Compound, Space group, System, Functional, Remark, Result
FrFe2Se3, "Cmcm, #63", -, r2SCAN+rVV10, -, volume 28.3 Å³ per atom
KSi2BO6, P212121, -, r²SCAN, -, highest polar longitudinal frequency 1175 cm-1
Y4AuSe2S, "P2/m, #10", -, r²SCAN, -, interband ε2 (3 eV) 5.0; interband ε2 (5 eV) 6.1
InSbS, "C2/m, #12", -, r2SCAN+rVV10, -, electron mass within layers 0.19 m_e; electron density of states mass 0.33 m_e; effective density of conduction states at 300 K 4.7e+18 per cm³; distance to the next conduction band 0.56 eV; hole mass 0.65 m_e; hole mass within layers 2.2 m_e
AlBAs2, "R3m, #160", at 5 GPa, r²SCAN, without LO-TO splitting, top optical phonon 692 cm⁻¹
BaCa2Y6O12, "P-6, #174", at 300 K, r²SCAN, -, frequency below which heat is carried (50%) 72 cm-1; frequency below which heat is carried (90%) 206 cm-1
Y4Ga2O9, P21/c, at 300 K, r²SCAN, -, lattice thermal conductivity 2.8 W/(m K); isotopically pure lattice thermal conductivity 2.8 W/(m K); lattice thermal conductivity in 100 nm grains 2.0 W/(m K); lattice thermal diffusivity 1.2 mm²/s; isochoric heat capacity 2.34 MJ/(m³ K); heat capacity weighted anharmonic linewidth percent of frequency 3.2
MgCo6As4, "P-6m2, #187", -, r²SCAN, -, field gradient Vzz (Mg) -0.25 ×10²¹ V/m²; field gradient's asymmetry (Mg) 0.56; quadrupole coupling size (Mg) 1.21 MHz; highest NQR line (Mg) 0.344 MHz
Hf(P2S6)2, "I41/a, #88", at 300 K, r²SCAN, -, frequency below which heat is carried (50%) 40 cm-1; frequency below which heat is carried (90%) 156 cm-1
Ca3NiAl3Sn2, "P-62m, #189", 119Sn Mössbauer spectrum, r²SCAN, -, isomer shift against CaSnO3 or SnO2 (Sn) 1.95 mm/s; quadrupole splitting (Sn) 1.93 mm/s; field gradient Vzz (Sn) -23.3 ×10²¹ V/m²; field gradient's asymmetry (Sn) 0.00
Ag3AuSe2, "I4132, #214", -, r²SCAN, -, nearest neighbours (Au–Se) 2.48 Å; nearest neighbours (Ag–Se) 2.76 Å
CuCdGaS3, "Cm, #8", +3% biaxial strain in the (001) plane, GGA-PBEsol, -, computed smallest direct gap 0.174 eV
NaUCl4, "C2/m, #12", -, HSE, -, computed least direct gap 2.22 eV
VW4Mo, C2/m, -, r²SCAN, -, elastic constant (C11) 498 GPa; elastic constant (C12) 181 GPa; elastic constant (C13) 198 GPa; elastic constant (C22) 512 GPa; elastic constant (C23) 182 GPa; elastic constant (C33) 497 GPa
cubic Cu3NbSe4(110)/tetragonal Ga2AsP(100) [zincblende (110)] interface, -, -, r2SCAN+rVV10, -, shortest distance across 2.20 Å
Fe2Co2Al, "R-3m, #166", "double counting: fixed, bands: pbesol, kelvin: 600", "PBEsol+DMFT at 600 K with a fixed double counting, paramagnetic", -, paramagnet's gap by DMFT 0.0 eV; paramagnet's largest lasting local moment along one axis by DMFT 2.53 μB; largest instantaneous local moment along one axis by DMFT 2.75 μB
La2Pd3AuP4, "P-4m2, #115", -, r²SCAN, -, states at Fermi level with spin-orbit coupling 0.28 per eV per atom
PbSiGe2, C2/m, +3% uniaxial strain along [010], LDA, -, volume 24.9 Å³ per atom
Y6MgFe2, Immm, -, r²SCAN, -, "electrons per atom (filled shells, Y 4d) 2.2; band centre from the Fermi level (filled shells, Y 4d) -1.19 eV; electrons per atom (filled shells, Fe 3d) 6.8; band centre from the Fermi level (filled shells, Fe 3d) -2.30 eV"
CoAl(110) on a wurtzite-structured ZnO(11−20) substrate, -, -, r2SCAN+rVV10, this method failed its lab check, work of separation 1.67 J/m²; work of adhesion (at most twice the metal's surface energy) 1.67 J/m²; contact angle 112 degrees
BaLaAu10, "Pmmm, #47", -, r²SCAN, -, states at the Fermi level 0.46 per eV per atom
RaCrF6, R-3m, -, r²SCAN, -, energy of formation -3.33 eV per atom
Sc2Ir2Zn, "Immm, #71", -, r²SCAN, -, unscreened plasma energy of free electrons 4.14 eV; least unscreened plasma energy over polarisations 3.16 eV; lowest plasmon 12.38 eV; sunlight absorbed by an opaque piece 46 %; daylight through a 10 nm film 31 %; width of hyperbolic range 0.00 eV
Mn2RhS4, "C2/m, #12", -, r²SCAN, -, states at the Fermi level per eV per atom of its element (Mn 3d) 0.20; states at the Fermi level per eV per atom of its element (Rh 4d) 0.17; states at the Fermi level per eV per atom of its element (S 3p) 0.18